Calculated properties

1. ScB3O6 (C2, no. 5), conduction-band electrons: HSE06 + SOC thermopower at 600 K for a doping level of 1e+18 cm⁻³ -714 μV/K, thermopower at 600 K for a doping level of 1e+19 cm⁻³ -516 μV/K, thermopower at 600 K for a doping level of 1e+20 cm⁻³ -318 μV/K, thermopower at 600 K for a doping level of 1e+21 cm⁻³ -127 μV/K
2. Ti5Al2C3(0001)/BaMg2As2(0001): r2SCAN+rVV10 minimum atom–atom distance between film and substrate 2.72 Å, interface dipole potential step ΔV 2.03 eV
3. chromium trioxide (CrO3) (P21/c, no. 14): r2SCAN+rVV10 C46 -2.7 GPa
4. Dy4Pd3AgBi4 intermetallic (P-43m, no. 215): DFT-r2SCAN incompressibility 81 GPa
5. amorphous Mg0.9Sr0.1O0.73N0.18 on GaN: r2SCAN with hybrid band edges (remark: a learned potential made the glass) valence band offset (barrier for holes from the semiconductor into the insulator) -0.075 eV
6. Sc4Rh intermetallic (I4/m, no. 87): DFT-r2SCAN Drude plasma frequency 2.41 eV, root-mean-square Fermi velocity 2.38 ×10⁵ m/s, ρ0λ product 22.9 ×10⁻¹⁶ Ω m², minimum plasma frequency 1.87 eV, largest principal value of ωp 3.22 eV, resistivity–mean free path product along the best axis 13.5 ×10⁻¹⁶ Ω m²
7. Cs2Ag2ThSe4 (C2/m): r2SCAN+rVV10 Cs-projected mean phonon frequency 61 cm^-1, Ag-projected mean phonon frequency 78 cm^-1, Th-projected mean phonon frequency 95 cm^-1, Se-projected mean phonon frequency 130 cm^-1
8. Ca4PI5 (C2/m): DFT-HSE06 computed minimum direct band gap 3.03 eV